Calculated properties

Within r²SCAN, Ti4TaRu5 [P4/mmm] is found to have an energy above the ground-state hull of 9 meV per atom, an E_coh of 6.57 eV atom⁻¹, a density of states at the Fermi level of 0.30 per eV per atom, a Sommerfeld parameter γ from the bare DOS at EF of 7.1 mJ/(mol K²), a calculated density of 9.94 g/cc and a formation energy per atom including spin-orbit coupling of -0.756 eV atom⁻¹.
Zn₂Cu₁₅La₂ [R3̄m] was studied in r²SCAN, where its energy above the ground-state hull equals 32 meV per atom, its E_coh equals 3.75 eV atom⁻¹, its density of states at the Fermi level equals 0.53 per eV per atom, its Sommerfeld parameter γ from the bare DOS at EF equals 23.6 mJ/(mol K²) and its calculated density equals 8.35 g/cc.
AuCu₄Dy [F4̄3m] was studied in r²SCAN (remark: 4f levels left out), where its energy above the ground-state hull equals 0.0 meV per atom, its density of states at the Fermi level equals 0.52 per eV per atom, its Sommerfeld parameter γ from the bare DOS at EF equals 7.38 mJ/(mol K²), its calculated density equals 11.63 g/cc and its formation energy per atom including spin-orbit coupling equals -0.371 eV atom⁻¹.
Pt₅Rh₃ [I4̄m2] was studied in r²SCAN, where its energy above the ground-state hull equals 6 meV per atom, its E_coh equals 5.61 eV atom⁻¹, its density of states at the Fermi level equals 1.60 per eV per atom, its Sommerfeld parameter γ from the bare DOS at EF equals 30.24 mJ/(mol K²), its calculated density equals 18.05 g/cc and its cohesive energy including spin-orbit coupling equals 5.21 eV atom⁻¹.
Within r²SCAN, SrHfTaIr2 [I-4m2] is found to have an energy above the ground-state hull of 24 meV per atom, an E_coh of 6.74 eV atom⁻¹, a density of states at the Fermi level of 0.60 per eV per atom, a Sommerfeld parameter γ from the bare DOS at EF of 7.10 mJ/(mol K²), a calculated density of 12.63 g/cc and a formation energy per atom including spin-orbit coupling of -0.673 eV atom⁻¹.
InCo₆As₄ [P6̄m2] was studied in r²SCAN, where its energy above the ground-state hull equals 170 meV per atom, its E_coh equals 3.85 eV atom⁻¹, its density of states at the Fermi level equals 0.52 per eV per atom, its Sommerfeld parameter γ from the bare DOS at EF equals 13.5 mJ/(mol K²) and its calculated density equals 8.79 g/cc.
In₂Ir₃Ti₂ [R3̄m] was studied in r²SCAN, where its energy above the ground-state hull equals 0.0 meV per atom, its E_coh equals 5.79 eV atom⁻¹, its density of states at the Fermi level equals 0.36 per eV per atom, its Sommerfeld parameter γ from the bare DOS at EF equals 5.88 mJ/(mol K²), its calculated density equals 12.35 g/cc and its formation energy per atom including spin-orbit coupling equals -0.707 eV atom⁻¹.
AlGaY₄O [Cmcm] was studied in r²SCAN, where its energy above the ground-state hull equals 79 meV per atom, its E_coh equals 4.90 eV atom⁻¹, its density of states at the Fermi level equals 0.29 per eV per atom, its Sommerfeld parameter γ from the bare DOS at EF equals 4.83 mJ/(mol K²) and its calculated density equals 4.71 g/cc.